crystal  symmetry  theory  result
C22F14  C2/m  HSE06+D3  cell volume V (72 atoms) 912.9 Å³
LiCuSb  P6_3mc  r²SCAN  cell volume V 108.4 Å³; number of formula units Z 2
CrBe4Al  P3m1  GGA-PBEsol  cell volume V (18 atoms) 169.4 Å³
LiO3  Imm2  r²SCAN  cell volume V (8 atoms) 78.24 Å³
InAl2GaAs2Sb2  Pm  r²SCAN  cell volume V 218.4 Å³; number of formula units Z 1
ScSn  I41/amd  r²SCAN  cell volume V 380.0 Å³; number of formula units Z 8
HfS2  P-3m1  r²SCAN  cell volume V (3 atoms) 70.68 Å³; volume per atom 23.56 Å³
VF2  Pmmn  r2SCAN+U+rVV10  cell volume V 71.94 Å³; number of formula units Z 2